An oxygen vacancy in BiO3Y3 (#12) (site 4i at 0.34 0 0.99) was studied in r2SCAN with HSE06 band edges (remark: further charges may be stable), where its unpaired electrons (charge 0) equals 0.00, its unpaired electrons (charge -1) equals 1 and its unpaired electrons (charge -2) equals 0.00. Within mBEEF, Au3HfS4 (#215) is found to have a volume of 26.1 Å³ per atom. Within r2SCAN and r2SCAN+rVV10, Br7STa3 (#8) is found to have an electronic permittivity of 5.96, an ionic permittivity of 1.41, a refractive index of 2.44, a birefringence of 0.484, a reflectance below the gap of 0.176 and an electronic polarisability of 40.9 Å³ per formula unit. As3Ba6Br2I (#12) was studied in r2SCAN+rVV10, where its volume equals 39.2 Å³ per atom. Ce on Li's site in Li4UO5 (I4/m) was studied in r2SCAN with HSE06 band edges (remark: further charges may be stable), where its unpaired electrons (charge +3) equals 0.00 and its unpaired electrons (charge +2) equals 1. Within r2SCAN, Ge6Hf2Nb4Sb5Te (#99) is found to have an energy above competing phases of 25 meV/atom and a states at Fermi level of 0.29 per eV per atom. A neutral P vacancy in Y2Ir5P2 (P4/mmm) (36-atom cell) was studied in HLE17, where its density of states within about 0.4 eV of the Fermi level equals 0.530 states/eV per atom. Holes in the valence band of half-Heusler lithium zinc arsenide (#216) was studied in r2SCAN + SOC, where its highest power factor over relaxation time (300 K) equals 8.4 ×10¹⁰ W/(m K² s), its highest power factor over relaxation time (600 K) equals 31 ×10¹⁰ W/(m K² s) and its highest power factor over relaxation time (900 K) equals 62 ×10¹⁰ W/(m K² s). Within r2SCAN, a (30-32)-oriented surface of Rh2Si (#189) is found to have a work function of 4.57 eV. CuPaF6 (R-3) was studied in r2SCAN+rVV10, where its volume equals 14.6 Å³ per atom. Within HSE06, In2N4ScY (#8) is found to have a theoretical band gap of 2.14 eV. Within HSE06 + SOC, BaCaTe3Zn (#63) is found to have a undoped Seebeck coefficient (a, 900 K) of -581 μV/K and a undoped Seebeck coefficient (b, 900 K) of -131 μV/K.